Calculated properties

With PBE, we obtain for rock-salt zirconium(III) nitride a unit-cell volume of 97.42 Å³, a number of atoms in the cell of 8 and a volume per atom of 12.18 Å³.

Calculations on cadmium carbodiimide (#166) with r²SCAN yield a unit-cell volume (hexagonal axes, 12 atoms) of 158.5 Å³ and a volume per atom of 13.21 Å³.

Calculations on TaZr5 (#189) with r²SCAN-L yield a unit-cell volume of 134.9 Å³, a number of formula units Z of 1 and a volume per atom of 22.49 Å³.

With r²SCAN, we obtain for Hf3SnO8 (P-4m2) a unit-cell volume of 132.7 Å³, a number of formula units Z of 1 and a volume per atom of 11.06 Å³.

Calculations on Ag4Ga4In (#137) with r²SCAN yield a unit-cell volume (Z = 2) of 337.3 Å³.

With PBEsol, we obtain for AlGaIr2 (#225) a unit-cell volume (16 atoms) of 218.0 Å³.

Calculations on TiSi2 (Fm-3m) with PBEsol yield a unit-cell volume (Z = 4) of 203.5 Å³ and a volume per atom of 16.96 Å³.

With rev-vdW-DF2, we obtain for hexagonal Ge2Sb2Te5 (P-3m1) a unit-cell volume of 270.8 Å³, a number of atoms in the cell of 9 and a volume per atom of 30.09 Å³.